Calculated properties

Crystal  Symmetry  Method  CBM effective mass [m_e]
SrCaMgPAs  Cmc21, No. 36  r²SCAN  0.36
Ba2CaS2I2  I4/mmm, No. 139  r²SCAN+rVV10  0.70